Task: estimate the evGW0@r2SCAN result for monoclinic Ge2H12B2N2 in No. 14.
Answer: calculated direct gap E_g,dir 6.802 eV

Q: What does r²SCAN give for orthorhombic FeIr2 in No. 63?
A: The average Bader volume of Fe is 9.4 Å3 and the average Bader volume of Ir is 15.7 Å3.

Task: estimate the r²SCAN result for CaPt5Ge2 in Immm.
Answer: electron occupation of the 5d subshell per platinum atom 9.0, mean energy of the filled platinum 5d states measured from the Fermi level -3.63 eV, electron occupation of the 4s subshell per germanium atom 1.5, mean energy of the filled germanium 4s states measured from the Fermi level -9.74 eV, electron occupation of the 4p subshell per germanium atom 2.9 and mean energy of the filled germanium 4p states measured from the Fermi level -4.81 eV

Q: What does r2SCAN+rVV10 give for amorphous Ge0.35S0.65 (remark: a learned potential made the glass)?
A: The ⟨Z*⟩ of Ge is 2.50 e and the ⟨Z*⟩ of S is -1.35 e.

Q: What does r2SCAN+U give for V2MoF8 in C2/m?
A: The elastic constant C11 is 144 GPa, the elastic constant C12 is 42.7 GPa, the elastic constant C13 is 44.4 GPa, the elastic constant C22 is 197 GPa, the elastic constant C23 is 42.1 GPa and the elastic constant C33 is 151 GPa.

Task: estimate the r2SCAN and PBEsol+U result for defect chalcopyrite manganese gallium selenide.
Answer: maximum thickness-shear-mode (TSM) coupling coefficient k² 0.2 %, highest e_31,f under substrate clamping 0.11 C m⁻² and highest piezoelectric harvester figure of merit 0.1 GPa

Q: What does LC-ωPBE give for tetragonal Cu2MnHfS4 in No. 121 ((010) biaxial strain, ε = -1%)?
A: The magnetization M is 0.0 μ_B/atom.

Task: estimate the r²SCAN result for the La 3d core level of cubic LaAlO3 in Pm-3m (reference: fcc lanthanum, in space group 225).
Answer: initial-state term of the binding energy shift ΔE_B -2.83 eV

Q: What does r²SCAN give for hexagonal LuCuO2 in No. 194 ((10-10) biaxial strain, ε = -0.5%)?
A: The lowest ω_opt(Γ) (< 0 if imaginary) is 27.13 cm-1, the mean electronic dielectric constant ε_∞ is 4.812 and the polarization-averaged long-wavelength refractive index is 2.194.

Task: estimate the r2SCAN + spin-orbit coupling result for KFeHfS3 in P21/m.
Answer: Fe orbital moment for magnetization along [1 0 0.21] 0.073 μB, Hf orbital moment for magnetization along [1 0 0.21] -0.019 μB, μ_orb of Fe (spins ∥ b) 0.071 μB and μ_orb of Hf (spins ∥ b) -0.016 μB

Q: What does r2SCAN+rVV10 with HSE06 band edges give for PbFI on SnS2 (remark: this method failed a lab check: barrier for holes)?
A: The VBO (SnS2 − PbFI) is -0.480 eV.

Q: What does r²SCAN give for Co2ZnSi in P4/mmm?
A: The atomic volume is 11 Å³ per atom.